Computed values

PET-OMAD-S+D3(BJ) (machine-learned potential) run on InSb3STe5 [Cm, No. 8], two-dimensional crystal, 1 monolayer finished: cleaving energy = 0.74 J m-2
r2SCAN run on ordered Sc0.4In0.2Al0.4N [Imm2, No. 44], neutral scandium vacancy (site 2 of 2), simulation box of 50 atoms finished: avg. 1NN radial relaxation around the defect (+ outward, − inward) = 0.098 Å, maximum displacement of a host atom from its unrelaxed position = 0.207 Å
r2SCAN run on BaNiGa2 [Cmcm], (001) surface, 7.1 Å film finished: work function = 3.33 eV
PBEsol run on Ge2TeS2 [Cc] finished: bulk modulus B = 8 GPa
r2SCAN with HSE06 band edges run on K3CO3F [R-3c, No. 167], antisite fluorine on the oxygen sublattice finished: (+/0) CTL above the VBM = 2.82 eV, (+/0) CTL below the CBM = 3.06 eV, (0/-) CTL above the VBM = 3.61 eV, (0/-) CTL below the CBM = 2.26 eV
HSE06 run on anatase (TiO2), nitrogen–vacancy complex (N_O–V_O) (remark: N_O–v_O(+7) may not be converged; a level of N_O–v_O may be missing) finished: complex binding energy (Fermi energy at mid-gap, positive = bound) = -0.35 eV
r2SCAN run on Zr8Bi2S [C2/m] finished: plasma energy ħω_p = 2.37 eV, root-mean-square Fermi velocity = 2.78 ×10⁵ m/s, interconnect figure of merit ρλ = 26.5 ×10⁻¹⁶ Ω m², minimum plasma frequency = 1.78 eV, maximum Drude plasma frequency = 2.92 eV, resistivity scaling figure of merit ρλ for the best axis = 19.3 ×10⁻¹⁶ Ω m²
HSE06 run on AlMgBO4(121) slab [Pnma, No. 62], terminated by O (out of Mg2BO3) over half a layer of O, 3 O, Mg2BO2 (out of Mg2BO3) and Al4B2O2, from the bulk band edges finished: surface EA = 0.80 eV